Computed values

At the DFT (r2SCAN) level, SrScIrO6 in P312 shows a vibrational entropy at 50 K of 18.9 J/(mol K), a vibrational entropy at 100 K of 56.7 J/(mol K), a vibrational entropy at 200 K of 132.3 J/(mol K), a vibrational entropy at 298 K of 195.3 J/(mol K), a vibrational entropy at 600 K of 331.2 J/(mol K) and a vibrational entropy at 1000 K of 441.0 J/(mol K).
According to DFT (r2SCAN), rhombohedral HfIn2MgO6 in R3, #146 has a constant-volume heat capacity (Cv, 50 K) of 28 J/(mol K), a constant-volume heat capacity (Cv, 100 K) of 77 J/(mol K), a constant-volume heat capacity (Cv, 200 K) of 155 J/(mol K), a constant-volume heat capacity (Cv, 298 K) of 195 J/(mol K), a constant-volume heat capacity (Cv, 600 K) of 233 J/(mol K) and a constant-volume heat capacity (Cv, 1000 K) of 243 J/(mol K).
According to r2SCAN+rVV10, trigonal Ag2CaBaAs2 in P-3m1, #164 has a vibrational entropy at 50 K of 41.4 J/(mol K), a vibrational entropy at 100 K of 106.8 J/(mol K), a vibrational entropy at 200 K of 197.4 J/(mol K), a vibrational entropy at 298 K of 253.8 J/(mol K), a vibrational entropy at 600 K of 357.0 J/(mol K) and a vibrational entropy at 1000 K of 433.2 J/(mol K).
According to PBEsol+DMFT, orthorhombic GaHf2In3Pd6 in Cmmm, #65 has a linear specific heat coefficient γ of 9.22 mJ/(mol K²).